Computed values

DFT-PBEsol run on orthorhombic Y₂SeO₅ (No. 39) finished: computed band gap = 3.28 eV
r²SCAN+U run on monoclinic CoNiP₄O₁₂ (No. 15) finished: constant-volume specific heat capacity at 298 K = 0.654 J/g·K
DFT-PBEsol run on tetragonal Li₇O₂I₃ (No. 139) finished: hole eff. mass (directional harmonic avg.) = 2.147 m0, Hill shear modulus = 20.27 GPa, polycrystalline Young's modulus (Hill) = 49.09 GPa, elastic stiffness coefficient c11 = 66.17 GPa, elastic stiffness coefficient c12 = 23.21 GPa
DFT-r2SCAN run on tetragonal Rh₃YAs (No. 107) finished: average Bader volume of Y = 14.8 Å³, average Bader volume of Rh = 18.4 Å³, average Bader volume of As = 16.1 Å³
DD-RSH-CAM run on rhombohedral MoLa₆O₁₂ (No. 148), Laᵢ (remark: further charges may be stable) finished: ε(+3/+2) − Ev = 2.90 eV, Ec − ε(+3/+2) = 1.80 eV, ε(+2/+1) − Ev = 3.51 eV, Ec − ε(+2/+1) = 1.19 eV
DFT-r2SCAN run on hexagonal In₃IrMg₃ (No. 194) finished: interband part of Im ε(ω) at a photon energy of 3 eV = 14, interband part of Im ε(ω) at a photon energy of 5 eV = 5.9
optB86b-vdW run on (110)-oriented orthorhombic WMgCa₂N₄ surface (No. 31), film 9.5 angstroms in thickness finished: CBM depth below vacuum = 1.96 eV
DFT-HSE06 run on hexagonal Gd₂La₆O₁₁ (No. 186) finished: computed smallest direct band-gap energy Eg,dir = 1.26 eV
DFT-r2SCAN run on monoclinic SnGa₄ (No. 12) finished: E_f = 0.10 eV atom⁻¹
MACE-MPA-0 (machine-learned potential) run on orthorhombic ZnBa₃O₄ (No. 65) finished: E_f = -2.11 eV atom⁻¹
DFT-r2SCAN run on rhombohedral Ir₂CoSc₄ (No. 166) finished: volume dependence of the magnetic moment, ∂ln m/∂ln V = 2.41, hydrostatic bulk modulus = 117 GPa
PET-OMat-S (machine-learned potential) run on tetragonal RuCrTa₂ (No. 123) finished: B0 = 237 GPa